Simulation summary

BaLaNbO6Zn in P1 by r2SCAN0 => theoretical band gap 5.93 eV
H2PdZr2, slab model of the (100) surface, thickness of about 8 Å, with substitution of the outermost H by Br by HSE06 => theoretical band gap 0.00 eV
AsPZn in R3m by HSE03 => theoretical band gap 0.00 eV
C4HgN4SSe3Zn in P1 by r2SCANh => theoretical band gap 3.34 eV